Computed values

mBEEF run on InWO₄ (space group P-3m1, No. 164), -3% biaxial strain in the (10-10) plane, other dimensions held finished: calculated VBM–CBM gap = 3.85 eV
r2SCAN+rVV10 run on C8H2Br4S2 (space group C2/c) finished: calculated VBM–CBM gap = 2.63 eV
HSE06 run on GaSr₂PO₆ (space group Fm-3m, No. 225) finished: calculated VBM–CBM gap = 2.89 eV
mBJ run on Sr₂BaTeSeS (space group P1, No. 1), 1 + 1 superlattice finished: calculated VBM–CBM gap = 2.77 eV
r2SCAN+rVV10 run on VInTe₃ (space group P2₁/m, No. 11) finished: calculated VBM–CBM gap = 0.39 eV
HSE06 run on GdHBr₂ (space group P6₃/mmc, No. 194) finished: calculated VBM–CBM gap = 4.60 eV
HSE06 run on UK₂As₂Se₆ (space group P-1, No. 2) finished: calculated VBM–CBM gap = 2.30 eV
PBEsol run on Pt₃Rh (111) (space group Pm-3m, No. 221), 9.0 Å film finished: calculated VBM–CBM gap = 0.00 eV